Calculated properties

* Ba6S5Te (C2/m), at 600 kelvin: r2SCAN+rVV10 cubic forces at classical thermal displacements percent of harmonic 28, four phonon percent of heat carrying phonons scattering 11
* Cu3SSe3Ta (R3m), at 600 kelvin: r²SCAN cubic forces at classical thermal displacements percent of harmonic 26, four phonon percent of heat carrying phonons scattering 17, tunnelling percent of conductivity 4